D03 Fe3Ga (space group Fm-3m), Sc substituting for Ga, 25% Sc
functional: PBEsol+DMFT
largest lasting moment of a d shell in the paramagnet: 2.380 μB
largest instantaneous moment of a d shell: 2.650 μB

Y₃MgAl (space group Cmcm)
functional: r2SCAN
remark: metallic, and in good metals electrons carry most of the heat
bulk over shear modulus: 1.43
longitudinal sound speed: 5.07 km/s
transverse sound speed: 3.05 km/s
mean sound speed: 3.37 km/s
Debye temperature: 335 K
minimum lattice thermal conductivity: 0.69 W/(m K)

MgSb₂F₈ (space group C2/m), 2D sheet, 2 layers
functional: rVV10
cleavage energy: 0.5 J/m²

Ba₂RhZrO₆ (space group Fm3̄m)
functional: r2SCAN
absorption of a small sphere in water (400 to 700 nm): 3.2 μm²/μm³
absorption of a small sphere in water (700 to 1350 nm): 0.87 μm²/μm³

Ga₂AlP₃ (space group P3m1)
functional: r2SCAN
lowest optical phonon at the zone centre (negative if imaginary): 52.90 cm⁻¹

ZrO2 (space group Pca21), P on Zr's site
functional: r2SCAN with HSE06 band edges
remark: further charges may be stable
emission width at 300 K (hole capture at charge -1): 0.75 eV

ScWN₃ (space group P2₁/m), at 600 K
functional: r2SCAN
frequency below which heat is carried in 100 nm grains (50%): 90 cm-1
frequency below which heat is carried in 100 nm grains (90%): 317 cm-1

rhombohedral SnTe (011̄2)
functional: r2SCAN+rVV10
surface energy: 0.3 J/m²

BaPd₂Si₂ (space group Cmcm)
functional: r2SCAN
electron phonon coupling lambda: 0.28
three lowest branches share of lambda: 18 %
superconducting temperature: 0.00 K
superconducting temperature anisotropic: 0.00 K
Sommerfeld coefficient with phonon enhancement: 3.9 mJ/(K² mol of formula units)
states of both spins at Fermi level: 0.26 per eV per atom

vysotskite (PdS) (space group P4₂/m)
functional: r2SCAN
energy above hull: 0.0 meV/atom
cohesive energy: 3.99 eV/atom
density: 6.61 g/cm³
lab value: cohesive energy = 3.8 eV per atom, density = 6.6 g/cm³ (tetragonal, 298.15 K)

Rb₃RhF₇ (space group Cm)
functional: r2SCAN
mean Bader charge (Rb): 0.92 e
mean Bader charge (Rh): 2.02 e
mean Bader charge (F): -0.68 e

YCu₂In₃ (space group P6/mmm)
functional: r2SCAN
permittivity at 633 nm (ε1): -8.4
permittivity at 633 nm (ε2): 30